rhombohedral Sc2CF2 (R-3m, no. 166), +1.5% (0001) biaxial strain; rVV10; volume 14 Å³ per atom
monoclinic Au7In2Ga2 (C2/m, no. 12); DFT (r2SCAN); volume 20 Å³ per atom
monoclinic MgV2P2O10 (C2/m, no. 12); DFT (r2SCAN); volume 12 Å³ per atom
rhombohedral RbNa2Ag3P2 (R-3m, no. 166); PET-OMAD-S (machine-learned potential); volume 23 Å³ per atom
rhombohedral Ba2AgCuAl6 (R-3m, no. 166); DFT (PBEsol); volume 23 Å³ per atom
tetragonal Y4Ru3Zn (P4/mmm, no. 123); DFT (r2SCAN); volume 20 Å³ per atom
Ti3Ta3Sn2 (R32); DFT (r2SCAN); volume 18 Å³ per atom
hexagonal Mg4PtCuGe2 (P-6m2, no. 187); r2SCAN+SOC; volume 18 Å³ per atom